Calculated properties

At the HSE06 + SOC level, electron carriers in triclinic Bi₄Nb₂O₁₁ in P1̄, no. 2 shows a thermoelectric power (TEP) at 900 K with doping of 1e+18 per cubic centimetre of -717 uV/K, a thermoelectric power (TEP) at 900 K with doping of 1e+19 per cubic centimetre of -519 uV/K, a thermoelectric power (TEP) at 900 K with doping of 1e+20 per cubic centimetre of -320 uV/K and a thermoelectric power (TEP) at 900 K with doping of 1e+21 per cubic centimetre of -122 uV/K.